DFT-PBE gives rock-salt ScSb [Fm-3m] a unit-cell volume of 203.0 Å³ and a number of formula units Z of 4.
DFT-PBEsol gives Al3SbAs2 [Cmc21] a unit-cell volume (Z = 4) of 596.7 Å³ and a volume per atom of 24.86 Å³.
WC gives cubic BaTiO3 [Pm-3m] a unit-cell volume (5 atoms) of 63.11 Å³ and a volume per atom of 12.62 Å³.
r2SCAN+D4 predicts that Ge19S22 [Amm2] has a unit-cell volume (Z = 2) of 2016 Å³.
EAM (force field) gives Ni3Fe [I4/mmm] a unit-cell volume (8 atoms) of 83.98 Å³.
OFR2 predicts that In4AsSb3 [Pmm2] has a unit-cell volume (8 atoms) of 262.1 Å³.
DFT-PBE predicts that HfNbSnB [P-3m1] has a unit-cell volume (8 atoms) of 141.2 Å³ and a volume per atom of 17.65 Å³.
MACE-MPA-0 (machine-learned potential) gives FeNi5 [P2/m] a unit-cell volume (6 atoms) of 66.49 Å³.
PET-OMat-S (machine-learned potential) gives AlBP2 [P-4m2] a unit-cell volume (8 atoms) of 127.8 Å³ and a volume per atom of 15.97 Å³.
PET-OMAD-S (machine-learned potential) predicts that SnPbSi3Ge5 [Cm] has a unit-cell volume (Z = 2) of 485.8 Å³ and a volume per atom of 24.29 Å³.
DFT-r2SCAN gives Fe3CuAl4 [P4/mmm] a unit-cell volume of 101.2 Å³, a number of formula units Z of 1 and a volume per atom of 12.65 Å³.
PET-MAD-S 1.6 (machine-learned potential) gives Hg2Zn4S5Se [R3m] a unit-cell volume (hexagonal axes, 36 atoms) of 797.3 Å³ and a volume per atom of 22.15 Å³.
DFT-PBEsol gives In4TaNb3O16 [C2] a unit-cell volume of 580.5 Å³ and a number of formula units Z of 2.
DFT-r2SCAN gives YMgAuO3 [P63mc] a unit-cell volume (12 atoms) of 177.0 Å³.
SevenNet-0 (machine-learned potential) gives Zn3Se2Te [P3m1] a unit-cell volume (Z = 1) of 153.1 Å³.
DFT-r2SCAN gives ScTiRuRh [P4mm] a unit-cell volume (4 atoms) of 61.92 Å³ and a volume per atom of 15.48 Å³.